Cd0.25Zn0.75O/ZnO on ZnO(0001) | HSE06 + spin-orbit coupling (remark: this method failed a lab check: barrier for holes) | hole barrier from the first layer into the second: 0.061 eV
Tl2Ag2CdF6 (C2/m, monoclinic) | r2SCAN + spin-orbit coupling | valence spin splitting: 0.00 meV | valence spin splitting coefficient α: 0.00 eV Å | conduction spin splitting: 0.00 meV | conduction spin splitting coefficient α: 0.00 eV Å